Calculated properties

Compound  Symmetry  Functional  Bulk modulus B [GPa]
Cu6RhMg4Si6  Im-3m, no. 229  GGA-PBEsol  120